DFT results

At the r²SCAN level, johachidolite AlB3CaO7 shows a total magnetic moment of 0.00 μB per formula unit.

At the r²SCAN level, K2S3Sn (space group C2/m, No. 12) shows a magnetic moment of 0.00 μB/formula unit.

According to r²SCAN, BeCuInS3 (space group Cc, No. 9) has a magnetic moment of 0.00 μB per formula unit.

According to r²SCAN, AlPd2Zn (space group P4/mmm, No. 123) has a total magnetic moment per formula unit of 0.00 μB.

At the HSE level, U4Te3O4 (space group I4/mmm) shows a total magnetic moment of 9.97 μB/formula unit.

According to GGA-PBE, Be2MgZr2 (space group P4/mbm, No. 127) has a net moment of 0.00 μB/formula unit.

According to GGA-PBEsol, Al2CuO4 spinel has a magnetic moment of 1.00 μB per formula unit.

At the PBE+U level, Co2Fe3LiO8 (space group R3m, No. 160) (remark: another spin order may be lower) shows a total magnetic moment of 11.00 μB per formula unit.

At the HSEsol level, CaGe2Cl4 (space group R-3m) shows a total magnetic moment per formula unit of 0.00 μB.

According to revTPSS, YAlSi (space group Cmcm) has a magnetic moment per formula unit of 0.00 μB.

According to r²SCAN, B2InMg2 (space group P63/mmc, No. 194) has a magnetic moment of 0.00 μB per formula unit.

According to HSE06+D3, Ag2SiTe4Zn (space group I-42m, No. 121) has a magnetic moment per formula unit of 0.00 μB.

According to r²SCAN, HKO4S (space group P21, No. 4) has a net moment of 0.00 μB per formula unit.

According to r²SCAN, BiGdPd5Pt (space group P4/mmm, No. 123) has a net moment of 0.00 μB per formula unit.

At the r2SCAN+rVV10 level, F6NiTa (space group Fm-3m, No. 225) (remark: another spin order may be lower) shows a magnetic moment per formula unit of 2.14 μB.

At the r²SCAN level, V2TeO7 (space group Pca21) shows a magnetic moment per formula unit of 0.00 μB.